According to PET-MAD-S 1.6+D3(BJ) (machine-learned potential), CdGeN<sub>2</sub> [No. 166] has a VRH shear modulus G of 89.06 GPa, a Young's modulus (Voigt–Reuss–Hill average) of 233.5 GPa, an elastic constant C<sub>11</sub> of 361.3 GPa, an elastic constant C<sub>12</sub> of 142.4 GPa, an elastic constant C<sub>13</sub> of 111.1 GPa and an elastic constant C<sub>33</sub> of 399.5 GPa.
At the r2SCAN meta-GGA level, C<sub>2</sub>CaLaNi<sub>8</sub> [No. 191] shows a calculated density of 7.58 g/cm³, a formation energy with respect to competing phases of 14 meV atom⁻¹, an E<sub>coh</sub> per atom of 5.07 eV per atom and a D(E<sub>F</sub>) of 0.65 per eV per atom.
According to DFT (PBE), GaTa4P4Te4 [F-43m] has a volume of 26.3 Å3/atom.
At the PBEsol+D3 level, an atomically thin sheet of Br<sub>3</sub>In [No. 12] (2 layers) (remark: doubtful: it includes the strain energy of another functional's geometry) shows a cleavage energy of 0.20 J/m2.
According to DFT (PBEsol), AsB<sub>2</sub>Sb [No. 115] (+1.2% biaxial strain in the (001) plane) has a K<sub>0</sub> of 111 GPa.
According to r2SCAN+U, LiO<sub>4</sub>V<sub>2</sub> [No. 18] has an E<sub>form</sub> of -2.40 eV per atom.
At the an independent-particle absorption spectrum (r2SCAN+rVV10, shifted to HSE06's gap) level, K4HfTe4 [Pnma] shows a birefringence at 589 nm of 0.021, a real part of the complex refractive index at 589 nm of 2.26 and a computed absorption onset offset E<sub>onset</sub> − E<sub>g</sub> of 0.05 eV.
According to r2SCAN+rVV10, Rb2PdI2Br4 [I4/mmm] has a calculated density of 4.70 g/cm³, a formation energy with respect to competing phases of 7 meV atom⁻¹ and an E<sub>coh</sub> per atom of 2.72 eV per atom.
At the r2SCAN meta-GGA level, O<sub>8</sub>SrThV<sub>2</sub> [No. 119] shows a net magnetic moment μ of 0.00 Bohr magnetons per atom.
At the DFT-LDA level, Cr<sub>2</sub>Te<sub>3</sub> [No. 148] shows a lowest zone-centre optic mode frequency (negative when imaginary) of 44.87 cm-1.
According to r2SCAN meta-GGA, HgNa<sub>4</sub>O<sub>3</sub> [No. 12] has an E<sub>form</sub> of -1.11 eV per atom.
At the SevenNet-0 (machine-learned potential) level, an atomically thin sheet of Mo<sub>2</sub>SSe<sub>3</sub> (+2% uniaxial strain along a shortest lattice vector) shows a lowest zone-centre optic mode frequency (negative when imaginary) of 77.44 cm-1.
According to r2SCAN+rVV10, Cs2Ag3BH4 [R3m] has a calculated density of 4.35 g/cm³, a formation energy with respect to competing phases of 98 meV atom⁻¹, an E<sub>coh</sub> per atom of 2.85 eV per atom and a D(E<sub>F</sub>) of 0.12 per eV per atom.
At the DFT (PBE) level, NaOCN [P21/c] shows a calculated density of 1.83 g/cm³ and an E<sub>coh</sub> per atom of 5.29 eV per atom.
According to r2SCAN meta-GGA, LiPZn [No. 160] has a calculated density of 3.81 g/cm³, a formation energy with respect to competing phases of 84 meV atom⁻¹ and an E<sub>coh</sub> per atom of 2.72 eV per atom.
At the r2SCAN meta-GGA level, Rb2V4O11 [P2] shows a calculated density of 3.36 g/cm³ and an E<sub>coh</sub> per atom of 5.55 eV per atom.
According to MACE-MPA-0 (machine-learned potential), N<sub>3</sub>Ta<sub>2</sub>W [No. 189] has a VRH shear modulus G of 76.40 GPa, a Young's modulus (Voigt–Reuss–Hill average) of 213.7 GPa, an elastic constant C<sub>11</sub> of 463.2 GPa, an elastic constant C<sub>12</sub> of 365.7 GPa, an elastic constant C<sub>13</sub> of 255.3 GPa and an elastic constant C<sub>33</sub> of 498.3 GPa.
At the r2SCAN meta-GGA level, Cl<sub>5</sub>FV<sub>2</sub> [No. 43] shows a formation energy with respect to competing phases of 15 meV atom⁻¹.
At the r2SCAN meta-GGA level, OsReZr<sub>2</sub> [No. 225] shows a calculated density of 13.15 g/cm³, an E<sub>coh</sub> per atom of 7.20 eV per atom and a D(E<sub>F</sub>) of 0.75 per eV per atom.
According to DFT (PBE), MoP<sub>3</sub>TaV [No. 174] has an electronic DOS in a window of about ±0.2 eV centered on the Fermi energy of 0.476 states/eV per atom.
At the r2SCAN meta-GGA level, Al<sub>2</sub>Ge<sub>2</sub>Sc [No. 164] shows a calculated density of 4.23 g/cm³, an E<sub>coh</sub> per atom of 4.17 eV per atom and a D(E<sub>F</sub>) of 0.356 per eV per atom.
According to r2SCAN+rVV10, Ba<sub>4</sub>PdTe<sub>3</sub> [No. 229] has a calculated density of 6.09 g/cm³, a formation energy with respect to competing phases of 170 meV atom⁻¹ and an E<sub>coh</sub> per atom of 4.16 eV per atom.
According to DFT (PBEsol), Ti2VCN2 [P3m1] has an E<sub>form</sub> of -1.42 eV per atom.
At the r2SCAN+U level, Ni9O10 [P-1] shows a calculated density of 6.39 g/cm³ and a formation energy with respect to competing phases of 31 meV atom⁻¹.
At the DFT (PBEsol) level, Au2PbSb [P-6m2] shows a ρ(300 K) of 18.8 uOhm cm.
At the r2SCAN meta-GGA level, GdH<sub>6</sub>Ir [No. 216] shows a volume of 10.3 Å3/atom.
According to r2SCAN meta-GGA, HLu<sub>3</sub>Si<sub>5</sub> [No. 189] has an E<sub>form</sub> of -0.57 eV per atom.
According to r2SCAN+rVV10, Al<sub>3</sub>ClLi<sub>4</sub>O<sub>12</sub>Si<sub>3</sub> [No. 218] has a computed band gap of 6.02 eV.
When VN (B1 rock-salt, Fm-3m) is measured, the density is 6.04 g/cm³ (directly measured, not X-ray). When VN (NaCl type, Fm-3m) is measured, the cohesive energy is 6.395 eV per atom. According to r2SCAN meta-GGA, VN [P63/mmc] has a calculated density of 6.37 g/cm³, a formation energy with respect to competing phases of 40 meV atom⁻¹, an E<sub>coh</sub> per atom of 6.04 eV per atom and a D(E<sub>F</sub>) of 0.24 per eV per atom.
At the r2SCAN+rVV10 level, Bi<sub>3</sub>La<sub>5</sub>Ti [No. 193] shows an E<sub>form</sub> of -0.71 eV per atom.
At the r2SCAN+rVV10 level, Nb5Ni4P4 [I4/m] shows an E<sub>form</sub> of -0.95 eV per atom.
According to a calculation of effective masses (r2SCAN on HSE06+D3's structure, without spin-orbit coupling), P<sub>2</sub>Se<sub>6</sub>Zn<sub>2</sub> [No. 148] has a minimum eigenvalue of the hole effective-mass tensor of 0.47 m₀, a separation ΔE between the top valence band and the next lower band at the hole band edge of 0.66 eV, a smallest splitting between the lowest and next conduction bands near the conduction band minimum of 0.75 eV, a minimum VB1–VB2 splitting over states near the VBM of 0.36 eV, an absolute CBM offset between spin channels of 0.00 eV and a splitting between the spin-up and spin-down valence band maxima of 0.00 eV.